First-principles data

r2SCAN+D4 predicts that CsKAs3 (Fmmm) has a hole effective mass mh* harmonically averaged over directions of 0.493 m_e.

DFT (r2SCAN) predicts that CdHgZn2S4 (Amm2) has a hole effective mass mh* harmonically averaged over directions of 0.320 m_e.

r2SCAN+D3(BJ)-ATM gives Lu3ScSe3O4 (Amm2) (remark: doubtful: the k-mesh, or the interpolation on it, may be too coarse) a hole effective mass mh* harmonically averaged over directions of 0.100 m_e.

DFT (r2SCAN) gives KGeP (R3m) a hole effective mass mh* harmonically averaged over directions of 0.411 m_e.

vdW-DF-cx gives Sr2CdZnO2Te2 (P3m1) a hole effective mass mh* harmonically averaged over directions of 0.329 m_e.

DFT (PBEsol) predicts that Na2BaSrB2O6 (Cm) (remark: doubtful) has a hole effective mass mh* harmonically averaged over directions of 2.272 m_e.

DFT (r2SCAN) predicts that La3CuZrS7 (P63) (+2.4% biaxial strain in the (10-10) plane) has a hole effective mass mh* harmonically averaged over directions of 1.814 m_e, a strain energy of 5.504 meV/atom and an avg. in-plane stress (+ = tension) of 1.456 GPa.

rVV10 predicts that C6H12N2PdS4 (P-1) (under 1.5 GPa) has a hole effective mass mh* harmonically averaged over directions of 2.268 m_e.